DFT results

r2SCAN+D3(BJ)-ATM predicts that monoclinic Ge2LaO10Sc2Y (No. 5) has an average electronic part of the relative permittivity of 3.825 and a mean long-wavelength refractive index of 1.956.
DFT (r2SCAN) gives rhombohedral Al2Ba2MgO6 (No. 166) an average electronic part of the relative permittivity of 3.494, a mean long-wavelength refractive index of 1.869 and a refractive index difference ne − no of 0.018.
DFT (r2SCAN) predicts that Mg2ZnCdPt2O8 (Imm2) has an average electronic part of the relative permittivity of 4.936 and a mean long-wavelength refractive index of 2.222.
DFT (PBEsol) gives orthorhombic Nb2S7Sr2 (No. 36) (remark: doubtful) an average electronic part of the relative permittivity of 13.89 and a mean long-wavelength refractive index of 3.727.
DFT (PBEsol) gives ZnTiIrGa (F-43m) (remark: doubtful) an average electronic part of the relative permittivity of 29.45 and a mean long-wavelength refractive index of 5.427.
DFT (r2SCAN) predicts that triclinic Ag2BGaSSe3 (No. 1) has an average electronic part of the relative permittivity of 7.631 and a mean long-wavelength refractive index of 2.763.
DFT (PBEsol) predicts that rhombohedral Se2SnSr (No. 166) (remark: doubtful) has an average electronic part of the relative permittivity of 9.543, a lattice thermal conductivity at 300 K, averaged over x, y and z of 1.974 W/m·K, a lattice thermal conductivity κ⊥ (normal to c) at 300 K of 1.876 W/m·K, a c-axis phonon thermal conductivity κph at T = 300 K of 2.170 W/m·K, an isotopically pure lattice thermal conductivity κ_pure at 300 K, averaged over x, y and z of 1.989 W/m·K and a mean long-wavelength refractive index of 3.089.
DFT (PBEsol) gives orthorhombic Au2CsO4Rb (No. 38) an average electronic part of the relative permittivity of 3.497 and a mean long-wavelength refractive index of 1.870.
DFT (PBEsol) predicts that tetragonal AgAlCd2Se4 (No. 82) (under 2 GPa) (remark: doubtful) has an average electronic part of the relative permittivity of 7.755 and a mean long-wavelength refractive index of 2.785.
DFT (r2SCAN) predicts that FrK2I2Br (Cm) has an average electronic part of the relative permittivity of 2.680 and a mean long-wavelength refractive index of 1.637.
DFT (PBEsol) gives Sr2CAs2ClBr (Cm) (remark: doubtful) an average electronic part of the relative permittivity of 5.970 and a mean long-wavelength refractive index of 2.443.
DFT (PBEsol) predicts that Li2YLuS4 (I-4m2) has an average electronic part of the relative permittivity of 6.403, a mean long-wavelength refractive index of 2.530 and a refractive index difference ne − no of -0.061.
DFT (PBEsol) predicts that monoclinic Ca2InO6Sb (No. 12) ((100) biaxial strain, ε = +0.8%) has an average electronic part of the relative permittivity of 4.358 and a mean long-wavelength refractive index of 2.088.
DFT (PBEsol) gives RbIn2TlSe4 (P-6m2) (+2% biaxial strain in the (10-10) plane) (remark: doubtful) an average electronic part of the relative permittivity of 9.263 and a mean long-wavelength refractive index of 3.044.
DFT (r2SCAN) gives hexagonal rubidium hydride (No. 194) an average electronic part of the relative permittivity of 2.666, a mean long-wavelength refractive index of 1.633 and a refractive index difference ne − no of 0.014.
r2SCAN+D3(BJ) gives tetragonal ordered Ba0.75Ca0.25Se (No. 123) an average electronic part of the relative permittivity of 4.847, a mean long-wavelength refractive index of 2.202 and a refractive index difference ne − no of 0.002.